Calculations on TiV9O10 (space group #15) with r²SCAN+U yield a K0 of 184 GPa.

Calculations on Pt2P (space group #36) with DFT-r2SCAN yield a K0 of 172 GPa.

Calculations on Y2Hf2N3 (space group #12) with DFT-r2SCAN yield a K0 of 166 GPa.

With SevenNet-0 (machine-learned potential), we obtain for Mg2HfTaN4 (space group #10) a K0 of 203 GPa.

With r²SCAN+rVV10, we obtain for C13H10N2O4 (space group #2) a K0 of 13 GPa.

With DFT-r2SCAN, we obtain for Rb3Al2H9 (space group #194) a K0 of 17 GPa.

Calculations on FeCo3Ni2 (space group #38) with EAM (force field) yield a K0 of 168 GPa.

Calculations on ScHfZr6 (space group #38) with DFT-r2SCAN yield a K0 of 92 GPa.

With DFT-r2SCAN, we obtain for CrCo4Ni (space group P4/mmm) a K0 of 216 GPa.

Calculations on La2Rh2Al3 (space group #12) with DFT-r2SCAN yield a K0 of 90 GPa.

Calculations on Ta2WIr (space group #123) with DFT-r2SCAN yield a K0 of 277 GPa.

Calculations on Ca2Mg3Si4 (space group #12) with DFT-r2SCAN yield a K0 of 58 GPa.

Calculations on SrAg2CoF8 (space group #1) with r²SCAN+U yield a K0 of 62 GPa.

Calculations on Mg2NiIr (space group #225) with DFT-r2SCAN yield a K0 of 128 GPa.

With r²SCAN+rVV10, we obtain for BaCdS2 (space group #62) a K0 of 47 GPa.

Calculations on HfZrAg2Cu2Al2 (space group #115) with DFT-PBEsol yield a K0 of 137 GPa.

With r²SCAN+rVV10, we obtain for C10H10O2 (space group #2) a K0 of 16 GPa.

Calculations on Ti2Au3Ag (space group #99) with PET-OMat-S (machine-learned potential) yield a K0 of 139 GPa.

Calculations on CaPb4Te5 (space group #12) with r²SCAN+rVV10 yield a K0 of 44 GPa.

With DFT-r2SCAN, we obtain for CaPtF6 (space group #163) a K0 of 24 GPa.

Calculations on Cd3In2Se6 (space group #146) with r²SCAN+rVV10 yield a K0 of 34 GPa.

With DFT-r2SCAN, we obtain for Y2AgIn2 (space group #38) a K0 of 66 GPa.

Calculations on TiGeO4 (space group #13) with DFT-r2SCAN yield a K0 of 248 GPa.

With DFT-r2SCAN, we obtain for ZrCuSi (space group #62) a K0 of 156 GPa.

Calculations on NaAs (space group #14) with DFT-r2SCAN yield a K0 of 28 GPa.

With HSE12s, we obtain for TaNbSi2C4 (space group #156) a K0 of 218 GPa.

With DFT-r2SCAN, we obtain for SrZn2Sb2 (space group #164) a K0 of 48 GPa.

Calculations on WFe2 (space group #194) with DFT-r2SCAN yield a K0 of 229 GPa.

With DFT-r2SCAN, we obtain for GaMo4Se8 (space group #160) a K0 of 83 GPa.

With r²SCAN+rVV10, we obtain for Mn2TeSe3 (space group #6) a K0 of 38 GPa.

Calculations on TiNb4O5 (space group #166) with DFT-PBEsol yield a K0 of 254 GPa.

Calculations on Zr6CN (space group P-31c) with DFT (LDA) yield a K0 of 140 GPa.